Computed values

[r2SCAN+U] Sr4CuMn2O9 (P1, No. 1): volume = 13.0 Å³ per atom
[r2SCAN] Zr3Ni2Pd2Sb4 (Pm, No. 6): states at the Fermi level = 0.29 per eV per atom
[r2SCAN] Mg4IrBi (C2/c, No. 15): states at Fermi level with spin-orbit coupling = 0.42 per eV per atom
[r2SCAN] Pd4Pt4Ga (I4/mmm, No. 139): bulk modulus = 222 GPa
[r2SCAN] Cu2HgSiSe2S2 (C2, No. 5): highest polar longitudinal frequency = 501 cm-1
[PBEsol] Zr3ZnIn2 (P4/mmm, No. 123): density of states within about 0.4 eV of the Fermi level = 0.726 states/eV per atom
[r2SCAN] Ti5CO2N2 (R-3m): bulk modulus = 245 GPa
[r2SCAN] ScNiRu2C (P4/mmm, No. 123): states at the Fermi level = 0.25 per eV per atom
[r2SCAN+rVV10] tetragonal TmAgTe2: vibrational free energy (50 K) = 16 meV/atom, vibrational free energy (100 K) = 7 meV/atom, vibrational free energy (200 K) = -25 meV/atom, vibrational free energy (298 K) = -69 meV/atom, vibrational free energy (600 K) = -248 meV/atom, vibrational free energy (1000 K) = -546 meV/atom
[r2SCAN with HSE06 band edges] 3C-SiC (100) covered by V2B3 (remark: this method failed its lab check): electron barrier = -0.32 eV, hole barrier = 2.55 eV
[r2SCAN] Zr5MoN6(131) surface (C2/m, No. 12): surface energy = 1.46 J/m²
[r2SCAN+rVV10] Rb2PaSb2S6 (C2/m, No. 12): volume = 29.8 Å³ per atom
[HSE06] CoIrTe6 (R-3, No. 148): calculated band gap = 0.00 eV
[r2SCAN with HSE06 band edges] BiCdS2Br (C2/m), Fe on Cd's site, site 2a at 0 0 0: zero phonon line (electron capture at charge +1) = 1.42 eV, relaxation energy (electron capture at charge +1) = 0.38 eV, mean phonon energy (electron capture at charge +1) = 22 meV, lower bound on the Huang Rhys factor (electron capture at charge +1) = 17.0, classical barrier to nonradiative capture (electron capture at charge +1) = 0.72 eV, emission peak if radiative (electron capture at charge +1) = 1.04 eV
[r2SCAN] Sc4Ru2Zn (R-3m, No. 166): unscreened plasma energy of free electrons = 3.69 eV, least unscreened plasma energy over polarisations = 3.33 eV, lowest plasmon = 12.84 eV, plasmonic quality −ε1/ε2 at 633 nm = 0.06, sunlight absorbed by an opaque piece = 44 %, daylight through a 10 nm film = 23 %
[r2SCAN] VCr2Mn3 (P4/mmm, No. 123): shear modulus = 78.9 GPa, Young's modulus = 184 GPa, Poisson ratio = 0.17, density = 6.35 g/cm³, hydrostatic bulk modulus = 91.8 GPa, universal anisotropy index = 0.07
[r2SCAN with HSE06 band edges] Sr6TiO8 (Fm-3m, No. 225), V_Sr: emission width at 300 K (electron capture at charge -1) = 0.67 eV
[PBEsol] Nb2TaMo (Fm-3m): elastic Debye temperature = 275.3 K
[r2SCAN+rVV10 with HSE06 band edges] LiF (001) (rock salt structure)–TiN (001) interface: electron barrier = 4.40 eV
[r2SCAN] TaSbAs (C2/m), (10-1) surface: surface energy = 0.64 J/m²
[r2SCAN] TiNiIr (P63/mmc): permittivity at 633 nm (ε1) = 12, permittivity at 633 nm (ε2) = 25
[r2SCAN] Sc5Mg4 (I4/mmm, No. 139): volume = 23.9 Å³ per atom
[r2SCAN] Sr3GdRhO6 (R-3c, No. 167): field gradient Vzz (Sr) = 4.46 ×10²¹ V/m², field gradient's asymmetry (Sr) = 0.76, quadrupole coupling size (Sr) = 32.9 MHz, highest NQR line (Sr) = 5.22 MHz, field gradient Vzz (Gd) = -35.8 ×10²¹ V/m², field gradient's asymmetry (Gd) = 0.00
[r2SCAN] Rh2PdInB (P4/mmm): quadrupole coupling size (B) = 0.439 MHz, highest NQR line (B) = 0.219 MHz